DFT results

crystal; symmetry; theory; unit cell volume (8 atoms) [Å³]; volume per atom [Å³]
ordered Nb3Ga0.5Al0.5; Pm-3; r2SCAN meta-GGA; 138.3; 17.29